At the r2SCAN+rVV10 level, rhombohedral SrCaCuAl (R3m) shows a shear modulus of elasticity of 8.3 GPa, a Young's modulus of 22.4 GPa, a ν of 0.34, a ρ of 2.91 g/cm3, a bulk modulus of elasticity of 22.3 GPa and a universal anisotropy of 1.8.

At the r²SCAN level, tetragonal Rb2AgIn7 (P4mm) shows a shear modulus of elasticity of 14 GPa and a Young's modulus of 37 GPa.

According to r²SCAN, monoclinic Ba2MgSn3 (Cm) has a shear modulus of elasticity of 21.9 GPa, a Young's modulus of 53.3 GPa, a ν of 0.22, a ρ of 5.12 g/cm3, a bulk modulus of elasticity of 29.3 GPa and a universal anisotropy of 0.60.

According to r²SCAN, hexagonal Ta5S8 (P63/mmc) has a shear modulus of elasticity of 72 GPa and a Young's modulus of 175 GPa.

According to r2SCAN+rVV10, orthorhombic Na2Ga2GeSe6 (Fdd2) has a shear modulus of elasticity of 9.0 GPa, a Young's modulus of 24.3 GPa, a ν of 0.35, a ρ of 4.14 g/cm3, a bulk modulus of elasticity of 26.1 GPa and a universal anisotropy of 2.6. Experimentally, it has a density of 4.133 g/cm³ (orthorhombic, single crystal, calculated from X-ray cell).

According to r²SCAN, orthorhombic YMg5Au2 (Immm) has a shear modulus of elasticity of 23.5 GPa, a Young's modulus of 62.3 GPa, a ν of 0.33, a ρ of 5.77 g/cm3, a bulk modulus of elasticity of 58.6 GPa and a universal anisotropy of 4.1.

According to r²SCAN, monoclinic La3Au2Ga4 (C2/m) has a shear modulus of elasticity of 41.0 GPa, a Young's modulus of 104 GPa, a ν of 0.27, a ρ of 8.55 g/cm3, a bulk modulus of elasticity of 71.2 GPa and a universal anisotropy of 0.42.

According to r²SCAN, orthorhombic YPt2Ge (Cmcm) has a shear modulus of elasticity of 60.8 GPa, a Young's modulus of 162 GPa, a ν of 0.33, a ρ of 12.7 g/cm3, a bulk modulus of elasticity of 155 GPa and a universal anisotropy of 0.91.

At the r²SCAN level, monoclinic Hf5Zr2N2 (C2/m) shows a shear modulus of elasticity of 60 GPa and a Young's modulus of 159 GPa.

At the r²SCAN level, orthorhombic La2Ni2In (Pbam) shows a shear modulus of elasticity of 25.9 GPa, a Young's modulus of 68.7 GPa, a ν of 0.33, a ρ of 7.40 g/cm3, a bulk modulus of elasticity of 65.2 GPa and a universal anisotropy of 0.40.

According to r2SCAN+U, triclinic YFe2O4 (P-1) has a shear modulus of elasticity of 57.1 GPa, a Young's modulus of 153 GPa, a ν of 0.34, a ρ of 4.97 g/cm3, a bulk modulus of elasticity of 157 GPa and a universal anisotropy of 0.12.

According to r²SCAN, orthorhombic AgCrHfS4 (Imma) has a shear modulus of elasticity of 27.9 GPa, a Young's modulus of 75.2 GPa, a ν of 0.35, a ρ of 5.43 g/cm3, a bulk modulus of elasticity of 81.2 GPa and a universal anisotropy of 0.59.